Computed values

With r2SCAN, we obtain for orthorhombic Sn2Pb3Si3 (Cmm2, No. 35) a bulk elastic modulus of 47 GPa.
With r2SCAN+rVV10, we obtain for EuNi4As2 (P42/mnm) a bulk elastic modulus of 146 GPa.
With r2SCAN, we obtain for tetragonal Ti4VRh3 (I4/mmm, No. 139) a bulk elastic modulus of 195 GPa.
With r2SCAN, we obtain for BaPtZnGa (R3m) a bulk elastic modulus of 64 GPa.
Calculations on NiTcSi14N32 (P-1) with r2SCAN yield a bulk elastic modulus of 339 GPa.
With r2SCAN+rVV10, we obtain for tetragonal LaPdSb2 (P4/nmm, No. 129) a bulk elastic modulus of 72 GPa.
Calculations on C21H30CuF6Sb (R3) with r2SCAN+rVV10 yield a bulk elastic modulus of 14 GPa.
Calculations on KNa5(C2O4)3 (P-1) with r2SCAN+rVV10 yield a bulk elastic modulus of 42 GPa.
Calculations on hexagonal GaZr3N2 (P6_3/mmc, No. 194) with r2SCAN yield a bulk elastic modulus of 181 GPa.
In the lab, AgInS2 (I-42d) shows a bulk modulus of 54.1 GPa (chalcopyrite). Calculations on chalcopyrite silver indium disulfide (I-42d, No. 122) with r2SCAN yield a bulk elastic modulus of 59 GPa.
Calculations on TiCrIrZn (F-43m) with PET-OMat-S (machine-learned potential) yield a bulk elastic modulus of 180 GPa.
Calculations on monoclinic Ca3Ag7Zn4 (C2/m, No. 12) with r2SCAN yield a bulk elastic modulus of 67 GPa.
With PET-OMat-S (machine-learned potential), we obtain for Mn3Al4 (I4/mmm) a bulk elastic modulus of 136 GPa.
Calculations on triclinic BaSb2F12 (barium hexafluoroantimonate) (P-1, No. 2) with r2SCAN+rVV10 yield a bulk elastic modulus of 28 GPa.
With PET-OMat-S (machine-learned potential), we obtain for rhombohedral Ca4P2ClI (R-3m, No. 166) a bulk elastic modulus of 33 GPa.
Calculations on DyCuP2 (I-4m2) with PET-OMat-S (machine-learned potential) yield a bulk elastic modulus of 100 GPa.
With r2SCAN, we obtain for cubic Mn3Co8Si5 (Pm-3m, No. 221) a bulk elastic modulus of 238 GPa.
With MACE-MPA-0 (machine-learned potential), we obtain for monoclinic NaSbSe2 (C2/c, No. 15) a bulk elastic modulus of 19 GPa.
With r2SCAN, we obtain for ZrTa3V8 (P3m1) a bulk elastic modulus of 191 GPa.
With r2SCAN, we obtain for monoclinic Y6GeP2Se3 (C2/m, No. 12) a bulk elastic modulus of 81 GPa.
Calculations on cubic Mn4B (Pm-3m, No. 221) with r2SCAN yield a bulk elastic modulus of 93 GPa.
Calculations on monoclinic CdZnSbAs (P2_1/c, No. 14) with r2SCAN yield a bulk elastic modulus of 56 GPa.